Task: estimate the r²SCAN result for the (20-1) surface of monoclinic Mn3O6H [Cm, no. 8] (remark: may be polar).
Answer: E_surf 0.87 J m-2

Task: estimate the r²SCAN+rVV10 result for orthorhombic In3CuRh2 [Cmmm, no. 65].
Answer: density of states within about 0.2 eV of the Fermi energy 0.414 states/eV per atom

Q: What does r²SCAN+SOC give for n-type carriers in orthorhombic TlAu3Rb2 [Pmma, no. 51] (remark: The undoped crystal's own electrons and holes change the coefficient by 10 μV/K or more up to 10²⁰ per cm³ at 300 K, up to 10²⁰ at 600 K and up to 10²¹ at 900 K, and the second set's often at heavier doping and lower temperature too. Those values hang on the overlap, and on giving electrons and holes the same relaxation time. r2SCAN can close a real gap. HSE06 gives these bands no gap)?
A: The highest power factor normalised by the relaxation time at 300 K is 3.9 ×10¹⁰ W/(m K² s), the highest power factor normalised by the relaxation time at 600 K is 11 ×10¹⁰ W/(m K² s) and the highest power factor normalised by the relaxation time at 900 K is 19 ×10¹⁰ W/(m K² s).

Q: What does r²SCAN+rVV10 give for orthorhombic AlLa3S6 [Cmc21, no. 36]?
A: The rms vibrational amplitude of lanthanum along a single axis at T = 0 K is 0.037 Å, the rms vibrational amplitude of aluminum along a single axis at T = 0 K is 0.051 Å and the rms vibrational amplitude of sulfur along a single axis at T = 0 K is 0.053 Å.

Q: What does r²SCAN give for tetragonal ZnRu2W [P4/mmm, no. 123]?
A: The bulk modulus B is 250 GPa.

Q: What does r²SCAN+rVV10 give for amorphous Ge36Si27Te37 (remark: a learned potential made the glass)?
A: The mass density is 4.76 g/cc.

Q: What does r²SCAN give for orthorhombic ZnRh5Zr6 [Immm, no. 71]?
A: The worst-axis ρ0λ is 23.3 ×10⁻¹⁶ Ω m².

Task: estimate the r²SCAN result for orthorhombic PtZnMgO4 [Imma, no. 74].
Answer: first-order pressure coefficient of the electronic gap 11.2 meV/GPa, computed V(dE_g/dV) -1.79 eV, computed hydrostatic deformation potential of the lowest direct gap (dE/d ln V) -1.79 eV and incompressibility K 160 GPa